First-principles data

N12Nb6Sc5 (space group R-3m, no. 166) | DFT (r2SCAN) | cell volume (hexagonal axes) 742.4 Å³ | number of atoms in the cell 69 | volume per atom 10.76 Å³
AuBrCa2O2 (space group R-3m, no. 166) | r²SCAN+D4 | cell volume (hexagonal axes) 353.2 Å³ | number of atoms in the cell 18
BiSSc (space group P4/nmm, no. 129) | DFT (r2SCAN) | cell volume (Z = 2) 142.1 Å³ | volume per atom 23.68 Å³
CaLaBiTe (space group R3m) | r²SCAN+rVV10 | cell volume (hexagonal axes, Z = 3) 414.7 Å³ | volume per atom 34.56 Å³
FeNbTi (space group Imma, no. 74) | PET-OMat-S (machine-learned potential) | cell volume (Z = 4) 187.6 Å³
CaFe2Cl8 (space group C2/c) | r²SCAN+U+rVV10 | cell volume 1203 Å³ | number of atoms in the cell 44
Al2Ba2Se9SnSr (space group P-3m1, no. 164) | MACE-MPA-0 (machine-learned potential) | cell volume (15 atoms) 412.1 Å³
Co2Nb (space group P63/mmc, no. 194) | DFT-PBEsol | cell volume (Z = 4) 147.1 Å³ | volume per atom 12.26 Å³
Mn3WO6 (space group R-3) | r²SCAN+rVV10 | cell volume (hexagonal axes, Z = 6) 694.2 Å³
CsNa2O4Sb (space group I-42m, no. 121) | DFT-PBEsol | cell volume (Z = 2) 288.5 Å³
TiTaCSi (space group Pmm2) | vdW-DF2 | cell volume 119.0 Å³ | number of atoms in the cell 8 | volume per atom 14.88 Å³
S3Sb2 (space group R-3m, no. 166) | PET-OMat-S+D3(BJ) (machine-learned potential) | cell volume (hexagonal axes, 15 atoms) 357.9 Å³
MoRuAl (space group I4mm) | MS2 | cell volume 84.77 Å³ | number of formula units Z 2 | volume per atom 14.13 Å³
GaIn3P4 (space group Pm, no. 6) | SevenNet-0 (machine-learned potential) | cell volume (8 atoms) 199.1 Å³
Ca3N3P (space group P4/mmm, no. 123) | DFT (r2SCAN) | cell volume 106.9 Å³ | number of formula units Z 1
AgCu3 (space group Imma) | DFT (r2SCAN) | cell volume 207.1 Å³ | number of atoms in the cell 16 | volume per atom 12.94 Å³
RbOH·2H2O (space group Pmm2, no. 25) | r²SCAN+rVV10 | cell volume 83.34 Å³ | number of formula units Z 1
CdO6Sn2Zn (space group R3, no. 146) | DFT-PBEsol | cell volume (hexagonal axes) 364.5 Å³ | number of atoms in the cell 30
CoFe4Ge (space group P4/mmm, no. 123) | DFT (r2SCAN) | cell volume 71.88 Å³ | number of atoms in the cell 6
MoTiZr2 (space group Fm-3m, no. 225) | DFT (r2SCAN) | cell volume (16 atoms) 309.2 Å³
Hg7Pd (space group Pmm2, no. 25) | PET-OMAD-S (machine-learned potential) | cell volume 186.2 Å³ | number of atoms in the cell 8
Fe2H2TiZr (space group Amm2, no. 38) | DFT-PBE | cell volume (12 atoms) 126.0 Å³
simple cubic Bi | SevenNet-l3i5 (machine-learned potential) | cell volume 35.18 Å³ | number of atoms in the cell 1
Sr6MgCd (space group P4/mmm) | DFT (r2SCAN) | cell volume (8 atoms) 364.3 Å³ | volume per atom 45.54 Å³